Computed values

- tetragonal Ti$_{4}$W (space group I4/m): PBEsol lowest Γ-point phonon frequency excluding acoustic modes (imaginary reported as negative) 96.69 cm^-1
- orthorhombic Mg$_{2}$NiN$_{2}$ (space group Fmmm): HSE06 maximum atom-resolved spin moment 1.392 μ_B
- monoclinic double perovskite Sr$_{2}$InNbO$_{6}$, lanthanum atom occupying a strontium lattice site (LaSr): HSE06 (remark: further charges may be stable) (1+/0) charge transition level above the VBM 4.53 eV, (1+/0) charge transition level below the CBM 0.75 eV
- rhombohedral BaSi(BO$_{3}$)$_{2}$ (space group R-3), temp. 300 K: r2SCAN 3rd-order/2nd-order force ratio in percent for thermal displacements with classical statistics 12, percentage share of four-phonon interactions in the scattering of heat-conducting phonons 9, coherences' conductivity κ$_{C}$ as a percentage of total lattice thermal conductivity 4
- monoclinic LuTaSe$_{4}$ (space group P2/c), uniaxially strained by -2% along [010]: PBEsol (remark: without LO-TO splitting) highest phonon wavenumber at q = 0 (without LO–TO splitting) 268 cm^-1
- monoclinic P$_{2}$Te$_{2}$O$_{9}$ (space group Cc): r2SCAN static ε$_{r}$ 15.1
- orthorhombic Y$_{2}$ScInN$_{4}$ (space group Pmm2): MACE-MPA-0 (machine-learned potential) formation energy -1.24 eV per atom
- tetragonal ordered GaSb$_{0.75}$As$_{0.25}$ (space group I-42m), cerium atom occupying a gallium lattice site (CeGa): r²SCAN+rVV10 with HSE06 band edges unpaired-electron count n$_{unp}$ at a net charge of 0 1
- monoclinic CaSn$_{2}$Se$_{3}$ (space group C2/m): PBEsol+SOC harmonic average of the effective mass of holes over crystal directions 0.129 mₑ
- rhombohedral MnZrF$_{6}$ (space group R-3): PBEsol (remark: doubtful) CBM effective mass 1.73 mₑ
- monoclinic Ag$_{6}$Al$_{5}$ (space group Cm): r2SCAN formation energy -0.01 eV per atom
- monoclinic Pd$_{8}$SbSe$_{2}$ (space group C2/m): r2SCAN average net Bader charge per Pd atom -0.05 e, average net Bader charge per Sb atom 0.71 e, average net Bader charge per Se atom -0.16 e
- amorphous Co66B23P11: r2SCAN (remark: a learned potential made the glass; this method failed its lab check) lattice thermal conductivity κ$_{L}$ at 300 K 0.85 W/(m K)
- In$_{0.3125}$Ga$_{0.6875}$As/Al$_{0.125}$Ga$_{0.875}$As$_{0.6875}$Sb$_{0.3125}$ heterostructure, (001) orientation, at the in-plane lattice constant of GaAs: HSE06+SOC E$_{c}$(Al$_{0.125}$Ga$_{0.875}$As$_{0.6875}$Sb$_{0.3125}$) - E$_{c}$(In$_{0.3125}$Ga$_{0.6875}$As) 0.461 eV, E$_{v}$(In$_{0.3125}$Ga$_{0.6875}$As) - E$_{v}$(Al$_{0.125}$Ga$_{0.875}$As$_{0.6875}$Sb$_{0.3125}$) -0.284 eV, calculated E$_{g}$(In$_{0.3125}$Ga$_{0.6875}$As) 0.878 eV, calculated E$_{g}$(Al$_{0.125}$Ga$_{0.875}$As$_{0.6875}$Sb$_{0.3125}$) 1.06 eV
- Zr3TiBe2B6 (space group P6/mmm): r2SCAN magnetic moment per atom 0.00 μB/atom
- rhombohedral CaAg$_{2}$(CO$_{3}$)$_{2}$ (space group R-3): r2SCAN E_above_hull 27 meV per atom, cohesive energy (E$_{coh}$) 5.19 eV per atom, crystal density 4.54 g/cm³